intermetallic Ti2Au3 in #129 by PBEsol+DMFT -> electronic specific-heat coefficient γ 10.840 mJ/(mol K²)
magnesium germanide MgGe2 in #166 by r²SCAN -> lowest zone-center optical phonon frequency (negative if imaginary) 156.0 cm⁻¹, average linear thermal expansion coefficient at room temperature 16.60 ×10⁻⁶ K⁻¹, in-plane (⊥ c) coefficient of linear thermal expansion at room temperature 12.65 ×10⁻⁶ K⁻¹, c-axis coefficient of thermal expansion (CTE) at room temperature 24.50 ×10⁻⁶ K⁻¹, Grüneisen constant γ at room temperature 1.545, isobaric heat capacity C_p at room temperature 72.87 J/(mol K)
intermetallic BaLa5Ir3 in #62 by PET-OMat, harmonic, on a structure that the potential relaxed and DFT didn't -> edge ratio ν_high/ν_low of the lowest-lying vibrational band gap predicted by an ML potential (1 for a gapless spectrum) 1, vibrational zero-point energy calculated with a machine learning force field 15.4 meV per atom, S_vib (298 K, MLIP) 454.5 J/(mol K)
vanadium manganese germanide V5Mn6Ge in #65 by PBEsol+DMFT -> electronic specific-heat coefficient γ 42.11 mJ/(mol K²)